{"formula": "tetragonal Hf₃Pd₁₂Zn", "sg": "No. 123", "xc": "r2SCAN", "ρλ along the worst axis [×10⁻¹⁶ Ω m²]": 43.5}
{"formula": "rhombohedral LaPtCu₂", "sg": "No. 160", "xc": "r2SCAN", "ρλ along the worst axis [×10⁻¹⁶ Ω m²]": 36.2}
{"formula": "rhombohedral LaMg₃Rh₈", "sg": "No. 160", "xc": "r2SCAN", "ρλ along the worst axis [×10⁻¹⁶ Ω m²]": 12.1}
{"formula": "tetragonal Y₂MnRh₄P₃", "sg": "No. 115", "xc": "r2SCAN", "ρλ along the worst axis [×10⁻¹⁶ Ω m²]": 37.8}